First-principles data

| formula | space group | case | functional | remark | result |
|---|---|---|---|---|---|
| Ga27As26N | P1 | As_{Ga} defect, site 1a at 0.26 0.52 0.93, in the growth that favours it most | r²SCAN with HSE06 band edges | further charges may be stable | formation energy ΔE_f with the Fermi level at the center of the bandgap 2.64 eV |
| monolayer WS2 on NbS2 | - | - | r²SCAN+rVV10 | - | rigid work of separation 0.310 J m⁻²; sheet-to-surface distance 3.28 Å; work function Φ of the contact 6.293 eV; vacuum level with the sheet relative to that without it -0.493 eV |
| Si16BC14N | Pmm2 | - | an optimally tuned hybrid (PBE-based) | - | tuned short-range Hartree–Fock exchange fraction 25.4 %; Wannier function spread (tuning orbital) 2.00 Å² |
| Ta9VO25 | I-4 | - | r²SCAN+U | - | computed bandgap energy 3.05 eV |
| CrPd6Sn | P4/mmm | - | r2SCAN | - | Fermi-level density of states 0.89 per eV per atom |
| YZrRuIr | P4mm | - | r2SCAN | - | N(E_F) with SOC 0.27 per eV per atom; cohesive energy with SOC 6.28 eV per atom |
| C38H32As2 | C2 | - | r²SCAN+rVV10 | - | electric field gradient (EFG) V_zz at arsenic nuclei -25.4 ×10²¹ V/m²; η of the EFG at As 0.03; As quadrupolar coupling constant C_Q (absolute value) 191 MHz; highest NQR transition frequency for As 95.5 MHz |
| LiH3NI | P21 | - | HSE06+D3 | doubtful | hole effective mass (harmonic mean over directions) 1.039 mₑ |
| alpha-Al2O3 | R-3c | Cl on O's site next to F on O's site | HSE06 | - | metastable double donor level (2+/1+) above E_v 7.20 eV; metastable double donor level (2+/1+) below E_c 0.90 eV; metastable donor level (1+/0) above E_v 6.42 eV; metastable donor level (1+/0) below E_c 1.69 eV; metastable acceptor level (0/1-) above E_v 7.77 eV; metastable acceptor level (0/1-) below E_c 0.34 eV |
| In2(SO4)3·5H2O | P-1 | - | r²SCAN+rVV10 | - | formation energy relative to the convex hull 0.0 meV/atom; cohesive energy E_c 4.09 eV per atom; calculated density 3.00 g/cc |
| Cs2KRbS2 | P-4m2 | - | PBEsol | - | lowest zone-center optical phonon frequency (negative if imaginary) 41.56 1/cm; relative permittivity ε_r (electronic contribution, averaged over directions) 3.438; long-wavelength refractive index n_∞ averaged over polarisation directions 1.854; birefringence (n_e − n_o) 0.000 |
| Ta4SiTe4 | Pbam | - | r2SCAN | - | formation energy -0.60 eV per atom |
| (111) CsCl-type RhIn surface | - | terminated by a half-occupied layer of Rh over In | r2SCAN | - | vacuum work function 4.55 eV |
| CsCe2Se6 | Immm | - | r²SCAN+rVV10 | - | first-neighbor distance r(Se–Se) 2.36 Å; NN Ce–Se separation 2.93 Å; NN Cs–Se separation 3.67 Å |
| MgMnFeO4 | P4122 | - | r²SCAN+U | - | μ_Mn -3.28 μB; μ_Fe 3.77 μB |
| NaGeS2 | P2/m | - | r²SCAN shifted to the HSE06 gap | - | computed onset energy in excess of the band gap E_g 0.34 eV; absorption threshold for vertical transitions at α = 10 μm⁻¹ 4.03 eV; direct optical absorption coefficient α at λ = 589 nm 0.31 per μm; theoretical maximum power conversion efficiency of a 0.5 μm thick solar cell from direct absorption 14.8 % |
| Ta4CoAs | I422 | - | r2SCAN | - | plasma frequency 1.65 eV; root mean square (RMS) electron velocity on the Fermi surface 2.48 ×10⁵ m/s; ρ·λ 50.3 ×10⁻¹⁶ Ω m²; min. plasma freq. 1.50 eV; ħω_p (max) 1.91 eV; ρ × λ (best axis) 41.3 ×10⁻¹⁶ Ω m² |
| CrRh6Ir2 | C2/m | - | r2SCAN | - | electric field gradient (EFG) V_zz at chromium nuclei 1.74 ×10²¹ V/m²; η of the EFG at Cr 0.46; Cr quadrupolar coupling constant C_Q (absolute value) 6.30 MHz; highest NQR transition frequency for Cr 3.26 MHz |
| ZrCd8Sn3Ge4P16 | I-4 | - | r²SCANh | - | net spin moment 0.00 Bohr magnetons per atom |
| Ca2BiScO6 | P21/c | at 300 K | r2SCAN | - | a-axis phonon thermal conductivity κ_ph 3.9 W m-1 K-1; κ_L along b 3.9 W m-1 K-1; κ_L along c 4.2 W m-1 K-1 |
| BaMnSbF | P4/nmm | - | r²SCAN+rVV10 | without LO-TO splitting | highest-frequency Γ mode without LO–TO splitting 251 1/cm |
| Ca2RuZn3 | R-3m | - | r2SCAN | - | plasma frequency 3.24 eV; root mean square (RMS) electron velocity on the Fermi surface 4.05 ×10⁵ m/s; ρ·λ 20.7 ×10⁻¹⁶ Ω m²; min. plasma freq. 3.05 eV; ħω_p (max) 3.60 eV; ρ × λ (best axis) 17.0 ×10⁻¹⁶ Ω m² |
| BaC8 | Fddd | - | r2SCAN | - | first-neighbor distance r(C–C) 1.43 Å; NN Ba–C separation 2.96 Å |
| La2Ni2O5 | C2/c | - | HSE06 | - | computed bandgap energy 3.21 eV |